Simulation summary

crystal & space group & system & theory & remark & result \\
\hline
orthorhombic ordered Mg0.75Cd0.25O & Pmm2, #25 & - & DFT-PBEsol & - & lowest optical phonon at the zone centre (negative if imaginary) 67.02 cm⁻¹ \\
tetragonal Sr2AuAl7 & P-4m2, #115 & - & MACE-MPA-0 (machine-learned potential) & - & lowest optical phonon at the zone centre (negative if imaginary) 26.98 cm⁻¹ \\
trigonal Ba3MgIr2O9 & P-3m1, #164 & - & DFT-r2SCAN & - & states at Fermi level with spin-orbit coupling 0.23 per eV per atom \\
orthorhombic Pd7Cu2Au3 & Fmmm, #69 & - & DFT-r2SCAN & - & mean Bader basin volume (Pd) 15.1 Å³; mean Bader basin volume (Cu) 11.2 Å³; mean Bader basin volume (Au) 17.4 Å³ \\
tetragonal ordered MnSn0.5Ge0.5 & I4mm, #107 & (001)-plane biaxial strain: +2% & DFT-HSE06 & - & density of states within about 0.2 eV of the Fermi level 0.227 states/eV per atom; mean Fermi velocity 2.340 10⁵ m/s; energy relative to the unstrained cell 7.564 meV/atom; mean in-plane stress, positive in tension 4.384 GPa \\
cubic CaS2 & Pa-3, #205 & - & rev-vdW-DF2 & - & bulk modulus 49 GPa \\
PbBrF(001)/Ge(100), coincidence cell 4 & - & - & r2SCAN+rVV10 & - & work of separation 0.347 J/m²; shortest distance across 2.69 Å; interface dipole 0.201 eV \\
rhombohedral Ba3Lu4O9 (10-17) & R32, #155 & - & DFT-r2SCAN & - & surface energy 1.09 J/m2 \\
rhombohedral Ba2TiNbS6 & R-3m, #166 & - & r2SCAN+SOC & - & valence spin splitting 0.00 meV; valence spin splitting coefficient α 0.00 eV Å; conduction split off energy 0.057 eV; conduction spin splitting 0.00 meV; conduction spin splitting coefficient α 0.00 eV Å \\
K2NiF4-type K2CoF4 (001) & - & - & DFT-r2SCAN & - & surface energy 0.23 J/m2 \\
cubic Pd3TlH & Pm-3m, #221 & - & DFT-r2SCAN & - & highest phonon frequency 455 cm-1; mean phonon frequency 172 cm-1; Debye temperature of the mean phonon frequency 331 K; widest phonon gap 161 cm-1; zero point energy 32.1 meV/atom; isochoric specific heat at 298 K 0.220 J/(g K) \\
GaAs & - & F migration by the interstitial mechanism, zinc-blende, charge -1 & RPA+ on HSE06's orbitals & not checked against measurements & migration barrier (in all three dimensions) 1.07 eV \\
trigonal Sr3Ti2TcO9 & P-3m1, #164 & - & r2SCAN+U & - & shear modulus 113 GPa; Young's modulus 283 GPa \\
C7H4FeN2O6 & Pna21 & - & r2SCAN+rVV10 shifted to the HSE06 gap & - & refractive index at 589 nm (along a) 1.62; refractive index at 589 nm (along b) 1.49; refractive index at 589 nm (along c) 1.76 \\
trigonal Sc3SeI4Cl3 & P3m1, #156 & - & r2SCAN+rVV10 & - & energy above hull 43 meV/atom; cohesive energy 4.15 eV/atom; density 3.90 g/cm³; formation energy with spin-orbit coupling -1.857 eV/atom \\
ZrO2(210) (polar orthorhombic hafnia structure)/Rh(111) interface & - & - & r2SCAN+rVV10 & this method failed a lab check: a work of adhesion's change between two substrates & work of separation 1.38 J/m²; work of adhesion (at most twice the metal's surface energy) 1.38 J/m²; contact angle 119 degrees \\
monoclinic K2TlGdI6 & C2, #5 & - & r2SCAN+rVV10 & - & mean Bader charge (K) 0.83 e; mean Bader charge (Tl) 0.60 e; mean Bader charge (Gd) 1.89 e; mean Bader charge (I) -0.69 e \\
rhombohedral PdGeF6 & R-3m, #166 & - & DFT-PBEsol & - & mean distance to the nearest neighbour 1.967 Å \\
trigonal ZrSeS & P3m1, #156 & - & r2SCAN0 & - & energy of formation -1.80 eV/atom \\
monoclinic Sr3Ga2Sn4 & C2/m, #12 & - & DFT-r2SCAN & - & bulk modulus 40 GPa \\
monoclinic AlTaO4 & C2/m, #12 & Al vacancy, at the chemical potential limit most favorable to the defect & r2SCAN with HSE06 band edges & further charges may be stable & formation energy with Fermi level in mid gap 3.78 eV \\
monoclinic C7H12AgNO3S & C2, #5 & - & r2SCAN+rVV10 & - & electron mass (along b) 1.5 m_e; electron mass (along a) 2.3 m_e \\
orthorhombic Zn3Sn2O7 & Cmc2_1, #36 & - & DFT-r2SCAN & - & lattice thermal conductivity along a at 300 K by the Boltzmann equation in r2SCAN 5.84 W/(m K); lattice thermal conductivity along b at 300 K by the Boltzmann equation in r2SCAN 6.08 W/(m K); lattice thermal conductivity along c at 300 K by the Boltzmann equation in r2SCAN 6.05 W/(m K); free path beyond which half of the heat is carried at 300 K by the Boltzmann equation in r2SCAN 85.8 nm; mean lattice thermal conductivity with one isotope of each element at 300 K by the Boltzmann equation in r2SCAN 6.05 W/(m K); share of the heat-carrying phonons' scattering that is by four-phonon collisions at 300 K by the Boltzmann equation in r2SCAN 9.5 % \\
monoclinic HgPbZn3S3Te2 & Cm, #8 & - & DFT-PBEsol & - & volume 25.7 Å³/atom \\